Calculated properties

## rhombohedral FrBe2BO3F2 in R32, #155, +2% biaxial strain in the (0001) plane, other dimensions held
HSE06+BSE results
binding energy of the lowest direct exciton: 0.973 eV
refractive index at 589 nm with excitons: 1.584

## monoclinic Zn(HSO4)2 in P21/c, #14
DFT-r2SCAN results
mean Bader basin volume (Zn): 8.6 Å³
mean Bader basin volume (H): 1.6 Å³
mean Bader basin volume (S): 3.5 Å³
mean Bader basin volume (O): 15.6 Å³

## trigonal MnTcBr6 in P-31m, #162
r2SCAN+U+rVV10 results
electron density of states mass: 8.0 m_e
effective density of conduction states at 300 K: 5.7e+20 per cm³
distance to the next conduction band of its spin: 0.02 eV
hole mass: 3.2 m_e
hole density of states mass: 6.3 m_e
effective density of valence states at 300 K: 4e+20 per cm³

## triclinic MgCd7Te16 in P-1, #2, temperature: 900, bands: hse06, carriers: electrons, doping: 19
r2SCAN's bands fitted to HSE06's (with spin-orbit coupling) results
band gap of the bands used, in HSE06 with spin-orbit coupling: 1.04 eV

## chalcopyrite ZnGeSb2 in I-42d, #122, (110) facet
r2SCAN+rVV10 results
surface ionization energy: 4.8 eV

## trigonal NaBiCoF6 in P-31c, #163
r2SCAN+U results
field gradient Vzz (Na): 0.44 ×10²¹ V/m²
field gradient's asymmetry (Na): 0.00
quadrupole coupling size (Na): 1.12 MHz
highest NQR line (Na): 0.559 MHz
field gradient Vzz (Bi): -1.63 ×10²¹ V/m²
field gradient's asymmetry (Bi): 0.05

## monoclinic YSbS3 in P21/m, #11, point defect Sn(Sb), in the growth that favours it most
r2SCAN+rVV10 with HSE06 band edges results
formation energy with Fermi level at valence band top (charge +1): 0.39 eV
formation energy with Fermi level at valence band top (charge 0): 0.58 eV
formation energy with Fermi level at valence band top (charge -1): 0.94 eV

## rhombohedral MgCdCl2 in R-3m, #166
rVV10 results
formation energy: -1.4 eV per atom

## orthorhombic C10H14N8O5 in Pmmn, #59
r2SCAN+rVV10 results
nearest neighbours (H–O): 0.97 Å
nearest neighbours (H–N): 1.03 Å
nearest neighbours (C–H): 1.09 Å
nearest neighbours (C–O): 1.23 Å
nearest neighbours (C–N): 1.35 Å

## ZrMn6Sn6 in P6/mmm, (10-11) surface, ending in 2 Sn over 3 Mn
DFT-r2SCAN results
work function: 4.4 eV

## orthorhombic FrLuHgS3 in Cmcm, #63
r2SCAN+rVV10 results
theoretical band gap: 2.3 eV

## tetragonal Ti5NbCo4 in P4/mmm, #123
DFT-r2SCAN results
mean Bader basin volume (Ti): 10.4 Å³
mean Bader basin volume (Nb): 21.9 Å³
mean Bader basin volume (Co): 17.0 Å³